First-principles data

Compound, Space group, Case, Method, Remark, Result
Ba2Zn2ClF7, P21/m, -, DFT (r2SCAN), -, C_V at 50 K 73 J/(mol K); C_V at 100 K 162 J/(mol K); C_V at 200 K 244 J/(mol K); C_V at 298 K 270 J/(mol K); C_V at 600 K 292 J/(mol K); C_V at 1000 K 296 J/(mol K)
"glassy tantalum zirconium niobium oxide (Zr/(Ta+Zr+Nb) = 0.23, Nb/(Ta+Zr+Nb) = 0.05)", -, -, r2SCAN+rVV10, a learned potential made the glass, vibrational entropy at 300 K 2.41 k_B per atom; vibrational zero-point energy 71.3 meV/atom
YLa₄Sb₅, I4/m, -, r2SCAN+rVV10, -, convex hull distance ΔE_hull 13 meV/atom; cohesive energy per atom 5.01 eV atom⁻¹; D(E_F) 0.09 per eV per atom; band-structure Sommerfeld coefficient γ_band 2.0 mJ/(mol K²); theoretical density 6.16 g/cc; E_form (SOC) -1.489 eV atom⁻¹
ReAgCl₆, R3̄, -, DFT (r2SCAN), -, convex hull distance ΔE_hull 0.0 meV/atom; cohesive energy per atom 3.05 eV atom⁻¹; D(E_F) 0.47 per eV per atom; band-structure Sommerfeld coefficient γ_band 8.80 mJ/(mol K²); theoretical density 4.47 g/cc; E_form (SOC) -0.770 eV atom⁻¹
Gd₂MoO₁₂Se₃, P1̄, -, DFT (r2SCAN), -, C_V at 50 K 61 J/(mol K); C_V at 100 K 155 J/(mol K); C_V at 200 K 275 J/(mol K); C_V at 298 K 340 J/(mol K); C_V at 600 K 412 J/(mol K); C_V at 1000 K 436 J/(mol K)
AlHf₂, I4/mcm, -, DFT (r2SCAN), -, C_V at 50 K 27.0 J/(mol K); C_V at 100 K 48.3 J/(mol K); C_V at 200 K 64.5 J/(mol K); C_V at 298 K 69.6 J/(mol K); C_V at 600 K 73.5 J/(mol K); C_V at 1000 K 74.4 J/(mol K)
Rh₃PrB₂, P6/mmm, -, PBEsol+DMFT, -, Sommerfeld coefficient γ 8.028 mJ/(mol K²)
RhNb₄Ti₄, I4/mmm, -, DFT (r2SCAN), -, convex hull distance ΔE_hull 40 meV/atom; cohesive energy per atom 5.73 eV atom⁻¹; D(E_F) 1.47 per eV per atom; band-structure Sommerfeld coefficient γ_band 31.14 mJ/(mol K²); theoretical density 7.30 g/cc
In₅S₇, C2/m, -, "r2SCAN, harmonic, at constant volume", -, harmonic heat capacity C_V at 298 K (r2SCAN) 280 J/(mol K)
CuAl2 with Bi on 2 of 16 Al sites, -, -, DFT (r2SCAN), it fails the test of stability, (V_compound − V_elements)/V_elements -3.26 %; ΔH_f -0.0408 eV/atom; signed distance to the convex hull of competing phases (negative if stable) 0.12 eV/atom
InAlB2N4, Pm, -, DFT (r2SCAN), -, softest optical mode frequency at q = 0 (negative if unstable) 116.2 cm⁻¹; isotropically averaged linear thermal expansion coefficient (TEC) at 300 K 5.370 ppm/°C; Grüneisen parameter at 300 K 1.456; constant-pressure heat capacity (Cp) at 300 K 115.68 J/(mol K); entropy S at T = 298.15 K 83.84 J/(mol K)
AlNiMgLa, Cmc2₁, -, DFT (r2SCAN), -, convex hull distance ΔE_hull 27 meV/atom; cohesive energy per atom 3.87 eV atom⁻¹; D(E_F) 0.36 per eV per atom; band-structure Sommerfeld coefficient γ_band 3.40 mJ/(mol K²); theoretical density 5.07 g/cc
FeY₃C₄, Immm, -, DFT (r2SCAN), -, convex hull distance ΔE_hull 120 meV/atom; cohesive energy per atom 6.23 eV atom⁻¹; D(E_F) 0.28 per eV per atom; band-structure Sommerfeld coefficient γ_band 5.28 mJ/(mol K²); theoretical density 5.57 g/cc
CrTa₃, Pm3̄n, -, PBEsol+DMFT, -, Sommerfeld coefficient γ 28.344 mJ/(mol K²)
In₃Fe₂, P3̄m1, under biaxial strain of +1% in the (0001) plane, PBEsol+DMFT, -, Sommerfeld coefficient γ 140.80 mJ/(mol K²)
Cu₄NbTi, Immm, -, DFT (r2SCAN), -, convex hull distance ΔE_hull 5 meV/atom; cohesive energy per atom 4.52 eV atom⁻¹; D(E_F) 0.40 per eV per atom; band-structure Sommerfeld coefficient γ_band 5.70 mJ/(mol K²); theoretical density 8.26 g/cc